Computed values

* PtPdGe in P4/nmm, #129: r2SCAN cell volume (6 atoms) 92.96 Å³
* CSi₃ in R3̄m, #166: PBE cell volume (hexagonal axes) 356.7 Å³, number of formula units Z 6, volume per atom 14.86 Å³